{"formula": "cubic BaNbO3", "xc": "DFT-PBEsol", "lowest q = 0 optical phonon frequency ν_opt (minus sign if imaginary) [cm^-1]": 129.3}
{"formula": "Se7TeW3Zr", "sg": "P3m1", "xc": "r2SCAN+D3(BJ)", "lowest q = 0 optical phonon frequency ν_opt (minus sign if imaginary) [cm^-1]": 13.74}